Calculated properties

crystal	symmetry	theory	EFG Vzz (In) [×10²¹ V/m²]	asymmetry parameter η of the In EFG tensor	magnitude of CQ(In) [MHz]	position of the highest-frequency peak in the indium NQR spectrum [MHz]
Rh2ZnIn2	Immm, no. 71	r2SCAN meta-GGA	-8.98	0.46	168	27.4